Computed values

According to r²SCAN, orthorhombic NiAuGa (Cmcm) has a reflectance (450 nm) of 50 %, a reflectance (550 nm) of 51 %, a reflectance (633 nm) of 54 % and a reflectance (650 nm) of 55 %.
According to r²SCAN, Ti3Ru2Rh (P4/mmm) has a unscreened plasma energy of free electrons of 4.21 eV, a least unscreened plasma energy over polarisations of 3.57 eV, a lowest plasmon of 10.83 eV, a sunlight absorbed by an opaque piece of 44 %, a daylight through a 10 nm film of 15 % and a width of hyperbolic range of 0.00 eV.